DFT results

| crystal | symmetry | theory | result |
|---|---|---|---|
| Ag3Bi3TiSe8 (silver bismuth titanium selenide) | No. 166 | r2SCAN+rVV10 | hole effective mass m_h* in the (001) plane 0.16 m0; hole eff. mass (c direction) 0.47 m0 |
| O6RhSrTe | No. 163 | r2SCAN meta-GGA | hole effective mass m_h* in the (001) plane 3.9 m0; hole eff. mass (c direction) 12 m0 |
| potassium Kurrol's salt (KO3P) | No. 14 | r2SCAN meta-GGA | effective mass of holes in the b direction 14 m0 |
| RaPuBr6 (radium plutonium bromide) | No. 148 | r2SCAN+rVV10 | hole effective mass m_h* in the (001) plane 15 m0; hole eff. mass (c direction) 2.5 m0 |
| C6H12N2O6P2Zn2 | No. 14 | r2SCAN+rVV10 | effective mass of holes in the b direction 11 m0; hole effective mass at 9° from [101] 12 m0; hole effective mass at 18° from [10−1] 46 m0 |
| RhF3 (rhodium fluoride) | No. 15 | r2SCAN meta-GGA | effective hole mass along a direction tilted 5° from the normal to the b–c plane 1.8 m0; hole mass 5° off the c-axis 4.3 m0; effective mass of holes in the b direction 5.0 m0 |
| Al4B6Ba3FK3Li2O20 | No. 190 | r2SCAN meta-GGA | hole effective mass m_h* in the (001) plane 9.7 m0; hole eff. mass (c direction) 30 m0 |
| LaTa7O19 | P-6c2 | r2SCAN meta-GGA | hole effective mass m_h* in the (001) plane 14 m0; hole eff. mass (c direction) 6.8 m0 |
| 21R hexagonal perovskite Ba7Ca2Mn5O20 | - | r2SCAN+U | hole effective mass m_h* in the (001) plane 1.9 m0 |
| KScSe2 | R-3m | r2SCAN+rVV10 | hole effective mass m_h* in the (001) plane 0.42 m0; hole eff. mass (c direction) 3.4 m0 |
| C10H8N2OS2 | No. 2 | r2SCAN+rVV10 | hole effective mass m_h* at 11° from [010] 12 m0; hole effective mass at 17° from [1−1−1] 48 m0 |
| BiITe | No. 156 | r2SCAN+rVV10 | hole effective mass m_h* in the (001) plane 0.75 m0; hole eff. mass (c direction) 0.89 m0 |
| CoZr2S4 (cobalt zirconium sulfide) | No. 8 | r2SCAN meta-GGA | m_h* (2° from a) 1.5 m0; effective mass of holes in the b direction 1.7 m0; hole effective mass at 2° from the c* axis 6.0 m0 |
| HgPuO4 (mercury plutonium oxide) | No. 14 | r2SCAN meta-GGA | [101] hole mass 1.4 m0; effective mass of holes in the b direction 7.2 m0; hole effective mass at 8° from [10−1] 7.6 m0 |
| MnInTaO6 (manganese indium tantalum oxide) | No. 102 | r2SCAN+U | hole effective mass m_h* in the (001) plane 1.8 m0; hole eff. mass (c direction) 2.2 m0 |
| H4Rb6Se | No. 63 | r2SCAN+rVV10 | hole effective mass along a 0.77 m0 |
| wurtzite-stannite Cu2GeHgS4 | - | r2SCAN meta-GGA | hole effective mass along a 0.68 m0; effective mass of holes in the b direction 1.4 m0; hole eff. mass (c direction) 1.7 m0 |
| La4N2S3 | No. 15 | r2SCAN meta-GGA | effective mass of holes in the b direction 1.7 m0; m_h* (5° from a) 2.5 m0; hole effective mass at 5° from the c* axis 3.3 m0 |
| C24H16Cd2N18 | No. 2 | r2SCAN+rVV10 | hole effective mass at 17° from [101] 16 m0; hole effective mass at 5° from [10−1] 27 m0 |
| PmGdV2O8 (promethium gadolinium vanadium oxide) | No. 119 | r2SCAN meta-GGA | hole effective mass m_h* in the (001) plane 3.8 m0; hole eff. mass (c direction) 7.7 m0 |
| KIn2GaBr4 | P2/m | r2SCAN+rVV10 | hole mass 7° off the c-axis 0.32 m0; m_h* perpendicular to that direction 0.34 m0 |
| C7H12Li2O11S | No. 2 | r2SCAN+rVV10 | hole effective mass at 3° from [110] 11 m0 |
| C16H15ClN2OS | No. 2 | r2SCAN+rVV10 | hole effective mass at 14° from [101] 13 m0; hole effective mass at 5° from [11−1] 36 m0 |
| Na2O2STi | No. 15 | r2SCAN meta-GGA | hole effective mass at 2° from [101] 0.70 m0; effective mass of holes in the b direction 7.4 m0; hole effective mass at 2° from [10−1] 22 m0 |